First-principles data

| compound | symmetry | functional | resistivity × MFP, worst axis [×10⁻¹⁶ Ω m²] |
|---|---|---|---|
| orthorhombic In4RhNiBa2 | Amm2 | r2SCAN | 23.8 |